Q: What does r²SCAN+rVV10 shifted to the HSE06 gap give for PmHBr₂ in R3m (remark: 4f levels left out)?
A: The energy at which direct absorption first reaches 1 per micrometre is 4.62 eV, the theoretical absorption onset relative to the band gap is 0.01 eV, the energy at which direct absorption first reaches 10 per micrometre is 4.80 eV, the α_direct at λ = 589 nm is 0.00 per μm and the limiting efficiency of a 0.5-micrometre-thick solar cell based on the direct absorption spectrum is 0.0 %.

Q: What does r²SCAN+rVV10 shifted to the HSE06 gap give for C₁₀H₁₂MnN₆O₂Se₂ in P2₁/c?
A: The energy at which direct absorption first reaches 1 per micrometre is 4.24 eV, the theoretical absorption onset relative to the band gap is 0.91 eV, the energy at which direct absorption first reaches 10 per micrometre is 4.39 eV, the α_direct at λ = 589 nm is 0.00 per μm and the limiting efficiency of a 0.5-micrometre-thick solar cell based on the direct absorption spectrum is 0.6 %.

Q: What does r²SCAN+U shifted to the HSE06 gap give for Li₂MgNiF₆ in R3?
A: The energy at which direct absorption first reaches 1 per micrometre is 6.71 eV, the theoretical absorption onset relative to the band gap is 0.12 eV, the energy at which direct absorption first reaches 10 per micrometre is 8.21 eV, the α_direct at λ = 589 nm is 0.00 per μm and the limiting efficiency of a 0.5-micrometre-thick solar cell based on the direct absorption spectrum is 0.0 %.

Task: estimate the r²SCAN shifted to the HSE06 gap result for Na₁₄Zn₂S₉ in P-3.
Answer: energy at which direct absorption first reaches 1 per micrometre 3.43 eV, theoretical absorption onset relative to the band gap 0.01 eV, energy at which direct absorption first reaches 10 per micrometre 4.18 eV, α_direct at λ = 589 nm 0.00 per μm and limiting efficiency of a 0.5-micrometre-thick solar cell based on the direct absorption spectrum 1.5 %

Q: What does r²SCAN shifted to the HSE06 gap give for olivine-type Mg₂GeS₄?
A: The energy at which direct absorption first reaches 1 per micrometre is 3.96 eV, the theoretical absorption onset relative to the band gap is 0.46 eV, the energy at which direct absorption first reaches 10 per micrometre is 4.33 eV, the α_direct at λ = 589 nm is 0.00 per μm and the limiting efficiency of a 0.5-micrometre-thick solar cell based on the direct absorption spectrum is 0.1 %.

Task: estimate the r²SCAN+rVV10 shifted to the HSE06 gap result for C10H8HgI2N2S2 in C2/c.
Answer: energy at which direct absorption first reaches 1 per micrometre 3.99 eV, theoretical absorption onset relative to the band gap 0.02 eV, energy at which direct absorption first reaches 10 per micrometre 4.03 eV, α_direct at λ = 589 nm 0.00 per μm and limiting efficiency of a 0.5-micrometre-thick solar cell based on the direct absorption spectrum 0.0 %

Task: estimate the r²SCAN+rVV10 shifted to the HSE06 gap result for FrAuSiS₃ in C2/m.
Answer: energy at which direct absorption first reaches 1 per micrometre 3.67 eV, theoretical absorption onset relative to the band gap 0.74 eV, energy at which direct absorption first reaches 10 per micrometre 4.13 eV, α_direct at λ = 589 nm 0.00 per μm and limiting efficiency of a 0.5-micrometre-thick solar cell based on the direct absorption spectrum 0.8 %

Q: What does r²SCAN shifted to the HSE06 gap+SOC give for BiScF₆ in R-3?
A: The energy at which direct absorption first reaches 1 per micrometre is 5.78 eV, the theoretical absorption onset relative to the band gap is 0.07 eV, the energy at which direct absorption first reaches 10 per micrometre is 5.87 eV, the α_direct at λ = 589 nm is 0.00 per μm and the limiting efficiency of a 0.5-micrometre-thick solar cell based on the direct absorption spectrum is 0.0 %.

Task: estimate the r²SCAN shifted to the HSE06 gap result for CsScH₂As₂O₈ in P2₁/c.
Answer: energy at which direct absorption first reaches 1 per micrometre 6.45 eV, theoretical absorption onset relative to the band gap 0.44 eV, energy at which direct absorption first reaches 10 per micrometre 6.93 eV, α_direct at λ = 589 nm 0.00 per μm and limiting efficiency of a 0.5-micrometre-thick solar cell based on the direct absorption spectrum 0.0 %

Task: estimate the r²SCAN+U shifted to the HSE06 gap result for BaTm₂CoO₅ in Pnma (remark: 4f levels left out).
Answer: energy at which direct absorption first reaches 1 per micrometre 4.03 eV, theoretical absorption onset relative to the band gap 0.13 eV, energy at which direct absorption first reaches 10 per micrometre 5.30 eV, α_direct at λ = 589 nm 0.00 per μm and limiting efficiency of a 0.5-micrometre-thick solar cell based on the direct absorption spectrum 0.0 %

Task: estimate the r²SCAN shifted to the HSE06 gap result for SrTiGeO₅ in P2₁/c.
Answer: energy at which direct absorption first reaches 1 per micrometre 4.79 eV, theoretical absorption onset relative to the band gap 0.20 eV, energy at which direct absorption first reaches 10 per micrometre 5.02 eV, α_direct at λ = 589 nm 0.00 per μm and limiting efficiency of a 0.5-micrometre-thick solar cell based on the direct absorption spectrum 0.0 %

Task: estimate the r²SCAN shifted to the HSE06 gap result for BaBe₂(AsO₄)₂ in P-3m1.
Answer: energy at which direct absorption first reaches 1 per micrometre 6.70 eV, theoretical absorption onset relative to the band gap 0.74 eV, energy at which direct absorption first reaches 10 per micrometre 7.30 eV, α_direct at λ = 589 nm 0.00 per μm and limiting efficiency of a 0.5-micrometre-thick solar cell based on the direct absorption spectrum 0.0 %

Q: What does r²SCAN shifted to the HSE06 gap give for Ba₃PuTi₂O₉ in P-3m1?
A: The energy at which direct absorption first reaches 1 per micrometre is 3.21 eV, the theoretical absorption onset relative to the band gap is 0.00 eV, the energy at which direct absorption first reaches 10 per micrometre is 3.62 eV, the α_direct at λ = 589 nm is 0.00 per μm and the limiting efficiency of a 0.5-micrometre-thick solar cell based on the direct absorption spectrum is 2.5 %.

Task: estimate the r²SCAN shifted to the HSE06 gap result for LaSnF₇ in P2₁/c.
Answer: energy at which direct absorption first reaches 1 per micrometre 8.02 eV, theoretical absorption onset relative to the band gap 0.18 eV, energy at which direct absorption first reaches 10 per micrometre 8.70 eV, α_direct at λ = 589 nm 0.00 per μm and limiting efficiency of a 0.5-micrometre-thick solar cell based on the direct absorption spectrum 0.0 %

Task: estimate the r²SCAN+rVV10 shifted to the HSE06 gap result for Sr₂IBrF₂ in P4mm.
Answer: energy at which direct absorption first reaches 1 per micrometre 5.84 eV, theoretical absorption onset relative to the band gap 0.11 eV, energy at which direct absorption first reaches 10 per micrometre 6.37 eV, α_direct at λ = 589 nm 0.00 per μm and limiting efficiency of a 0.5-micrometre-thick solar cell based on the direct absorption spectrum 0.0 %

Q: What does r²SCAN shifted to the HSE06 gap give for CaMgSiO4 in Pnma?
A: The energy at which direct absorption first reaches 1 per micrometre is 7.12 eV, the theoretical absorption onset relative to the band gap is 0.46 eV, the energy at which direct absorption first reaches 10 per micrometre is 7.89 eV, the α_direct at λ = 589 nm is 0.00 per μm and the limiting efficiency of a 0.5-micrometre-thick solar cell based on the direct absorption spectrum is 0.0 %.

Q: What does r²SCAN+rVV10 shifted to the HSE06 gap give for KYGeCl₆ in P-31c?
A: The energy at which direct absorption first reaches 1 per micrometre is 5.17 eV, the theoretical absorption onset relative to the band gap is 0.02 eV, the energy at which direct absorption first reaches 10 per micrometre is 5.17 eV, the α_direct at λ = 589 nm is 0.00 per μm and the limiting efficiency of a 0.5-micrometre-thick solar cell based on the direct absorption spectrum is 0.0 %.

Task: estimate the r²SCAN shifted to the HSE06 gap+SOC result for FrKI₂ in R-3m.
Answer: energy at which direct absorption first reaches 1 per micrometre 4.36 eV, theoretical absorption onset relative to the band gap 0.04 eV, energy at which direct absorption first reaches 10 per micrometre 5.22 eV, α_direct at λ = 589 nm 0.00 per μm and limiting efficiency of a 0.5-micrometre-thick solar cell based on the direct absorption spectrum 0.0 %

Task: estimate the r²SCAN+U shifted to the HSE06 gap result for Mn₁₁Fe(PO₄)₁₂ in Pm.
Answer: energy at which direct absorption first reaches 1 per micrometre 2.94 eV, theoretical absorption onset relative to the band gap 0.01 eV, energy at which direct absorption first reaches 10 per micrometre 3.95 eV, α_direct at λ = 589 nm 0.00 per μm and limiting efficiency of a 0.5-micrometre-thick solar cell based on the direct absorption spectrum 5.0 %

Task: estimate the r²SCAN+rVV10 shifted to the HSE06 gap result for C7H8ClCuN3O2 in P-1.
Answer: energy at which direct absorption first reaches 1 per micrometre 3.53 eV, theoretical absorption onset relative to the band gap 0.00 eV, energy at which direct absorption first reaches 10 per micrometre 3.58 eV, α_direct at λ = 589 nm 0.00 per μm and limiting efficiency of a 0.5-micrometre-thick solar cell based on the direct absorption spectrum 0.6 %

Q: What does r²SCAN shifted to the HSE06 gap give for YCuMg₃₀O₃₂ in P4/mmm?
A: The energy at which direct absorption first reaches 1 per micrometre is 4.97 eV, the theoretical absorption onset relative to the band gap is 1.61 eV, the energy at which direct absorption first reaches 10 per micrometre is 7.24 eV, the α_direct at λ = 589 nm is 0.00 per μm and the limiting efficiency of a 0.5-micrometre-thick solar cell based on the direct absorption spectrum is 0.1 %.

Task: estimate the r²SCAN+U shifted to the HSE06 gap result for FeAsO₂Cl in P2₁/m.
Answer: energy at which direct absorption first reaches 1 per micrometre 3.75 eV, theoretical absorption onset relative to the band gap 0.23 eV, energy at which direct absorption first reaches 10 per micrometre 5.12 eV, α_direct at λ = 589 nm 0.00 per μm and limiting efficiency of a 0.5-micrometre-thick solar cell based on the direct absorption spectrum 0.5 %

Task: estimate the r²SCAN shifted to the HSE06 gap result for Bi₆GaNb₃O₁₈ in P1.
Answer: energy at which direct absorption first reaches 1 per micrometre 4.33 eV, theoretical absorption onset relative to the band gap 0.71 eV, energy at which direct absorption first reaches 10 per micrometre 4.79 eV, α_direct at λ = 589 nm 0.00 per μm and limiting efficiency of a 0.5-micrometre-thick solar cell based on the direct absorption spectrum 0.0 %

Task: estimate the r²SCAN+rVV10 shifted to the HSE06 gap result for C₁₅H₁₇NO₂S in P-1.
Answer: energy at which direct absorption first reaches 1 per micrometre 4.49 eV, theoretical absorption onset relative to the band gap 0.01 eV, energy at which direct absorption first reaches 10 per micrometre 4.51 eV, α_direct at λ = 589 nm 0.00 per μm and limiting efficiency of a 0.5-micrometre-thick solar cell based on the direct absorption spectrum 0.0 %